Calculated properties

Formula	Space group	Theory	Result	lab value
LaAgSi (lanthanum silver silicide)	P6$_{3}$mc, hexagonal	DFT-r2SCAN	energy above hull 0.0 meV/atom; cohesive energy 4.45 eV/atom; states at Fermi level 0.15 per eV per atom; unenhanced Sommerfeld coefficient 1.05 mJ/(mol K²); density 6.43 g/cm³	-
intermetallic Sr$_{2}$IrGa$_{7}$	P$\bar{4}$m2, tetragonal	DFT-r2SCAN	energy above hull 82 meV/atom; cohesive energy 3.53 eV/atom; states at Fermi level 0.42 per eV per atom; unenhanced Sommerfeld coefficient 9.8 mJ/(mol K²); density 7.06 g/cm³; formation energy with spin-orbit coupling -0.468 eV/atom	-
SrCa$_{5}$O$_{6}$ (strontium calcium oxide)	C2/m, monoclinic	DFT-r2SCAN	vibrational entropy (50 K) 7 J/(mol K); vibrational entropy (100 K) 49 J/(mol K); vibrational entropy (200 K) 161 J/(mol K); vibrational entropy (298 K) 256 J/(mol K); vibrational entropy (600 K) 448 J/(mol K); vibrational entropy (1000 K) 596 J/(mol K)	-
intermetallic Co$_{2}$Ni$_{4}$Pd$_{3}$	C2/m, monoclinic	DFT-r2SCAN	energy above hull 63 meV/atom; cohesive energy 4.44 eV/atom; states at Fermi level 0.86 per eV per atom; unenhanced Sommerfeld coefficient 18.27 mJ/(mol K²); density 10.17 g/cm³	-
Mn2Al9	P21/c	DFT-r2SCAN	energy above hull 97 meV/atom; cohesive energy 3.60 eV/atom; states at Fermi level 0.44 per eV per atom; unenhanced Sommerfeld coefficient 11.4 mJ/(mol K²); density 3.46 g/cm³	-
BiZnInS$_{4}$ (bismuth zinc indium sulfide)	Imma, orthorhombic	DFT-r2SCAN	vibrational entropy (50 K) 32.9 J/(mol K); vibrational entropy (100 K) 87.5 J/(mol K); vibrational entropy (200 K) 178.5 J/(mol K); vibrational entropy (298 K) 240.8 J/(mol K); vibrational entropy (600 K) 358.4 J/(mol K); vibrational entropy (1000 K) 446.6 J/(mol K)	-
BaNiSe$_{3}$ (barium nickel selenide)	P6$_{3}$/mmc, hexagonal	PBEsol+DMFT	electronic heat capacity coefficient γ 10.115 mJ/(mol K²)	-
intermetallic YMg$_{8}$Zn$_{4}$	I4/mmm, tetragonal	DFT-r2SCAN	energy above hull 7 meV/atom; cohesive energy 1.97 eV/atom; states at Fermi level 0.31 per eV per atom; unenhanced Sommerfeld coefficient 9.5 mJ/(mol K²); density 3.53 g/cm³	-
LiBe$_{3}$BO$_{5}$	P2$_{1}$, monoclinic	r2SCAN, harmonic, at constant volume	harmonic heat capacity at 298 K by r2SCAN 127 J/(mol K)	-
intermetallic YNi$_{2}$Al	Pmma, orthorhombic	DFT-r2SCAN	energy above hull 43 meV/atom; cohesive energy 4.77 eV/atom; states at Fermi level 0.52 per eV per atom; unenhanced Sommerfeld coefficient 4.88 mJ/(mol K²); density 5.96 g/cm³	-
intermetallic Ba$_{2}$Pt$_{6}$ZnSn	C2/m, monoclinic	DFT-r2SCAN	energy above hull 80 meV/atom; cohesive energy 4.98 eV/atom; states at Fermi level 0.27 per eV per atom; unenhanced Sommerfeld coefficient 6.5 mJ/(mol K²); density 11.8 g/cm³; formation energy with spin-orbit coupling -0.643 eV/atom	-
TiCo$_{3}$H (titanium cobalt hydride)	Pm$\bar{3}$m, cubic	DFT-r2SCAN	energy above hull 93 meV/atom; cohesive energy 4.39 eV/atom; states at Fermi level 0.48 per eV per atom; unenhanced Sommerfeld coefficient 5.65 mJ/(mol K²); density 7.95 g/cm³	-
L10 FeNi	P4/mmm, tetragonal	DFT-r2SCAN	energy above hull 0.0 meV/atom; cohesive energy 4.76 eV/atom; states at Fermi level 0.61 per eV per atom; unenhanced Sommerfeld coefficient 2.86 mJ/(mol K²); density 8.52 g/cm³	FeNi (tetrataenite, P4/mmm): density = 8.275 g/cm³ (calculated from cell)
apatite-type Sr$_{5}$(PO$_{4}$)$_{3}$Cl	-	DFT-r2SCAN	vibrational entropy (50 K) 38 J/(mol K); vibrational entropy (100 K) 139 J/(mol K); vibrational entropy (200 K) 319 J/(mol K); vibrational entropy (298 K) 458 J/(mol K); vibrational entropy (600 K) 756 J/(mol K); vibrational entropy (1000 K) 1004 J/(mol K)	-
solid AuSn$_{4}$	-	DFT-r2SCAN	volume change on forming from the elements -0.192 %; heat of formation -34.60 kJ/mol; energy above competing phases 15.0 kJ/mol	-
Hf$_{2}$PdN (hafnium palladium nitride)	Cmcm, orthorhombic	DFT-r2SCAN	energy above hull 62 meV/atom; cohesive energy 6.67 eV/atom; states at Fermi level 0.67 per eV per atom; unenhanced Sommerfeld coefficient 6.28 mJ/(mol K²); density 13.26 g/cm³; formation energy with spin-orbit coupling -1.265 eV/atom	-